Q: What does DFT-r2SCAN give for hexagonal LuCuO2 [P6_3/mmc, hexagonal] (absolute temperature 300 K)?
A: The phonon frequency at which cumulative κ_lat reaches 50% of the total is 46 cm^-1 and the phonon frequency at which cumulative κ_lat reaches 90% of the total is 119 cm^-1.

Task: estimate the r2SCAN+rVV10 with HSE06 band edges result for the B1 NaI(100)/cubic LiBr(100) interface.
Answer: valence band lineup (film measured from the substrate) 0.92 eV and conduction band lineup (film measured from the substrate) -0.75 eV

Task: estimate the DFT-r2SCAN result for monoclinic Zr5CS5 [C2/m, monoclinic].
Answer: real part ε_1 of the complex permittivity for 633 nm light -2.5 and optical dielectric constant (imaginary part, 633 nm) 14

Task: estimate the DFT-r2SCAN result for tetragonal ScMg14In [P4/mmm, tetragonal].
Answer: volume 22.9 Å3/atom